Calculated properties

compound	symmetry	system	theory	Sommerfeld constant [mJ/(mol K²)]	measured
ordered Hf0.5Ti0.5Au5Zn4	I4/mmm	-	PBEsol+DMFT	15.06	-
Fe	Fm-3m	+1.5% uniaxial strain along [111]	PBEsol+DMFT	7.519	unstrained Fe (bcc, Im-3m): Sommerfeld coefficient = 5 mJ/(mol K²)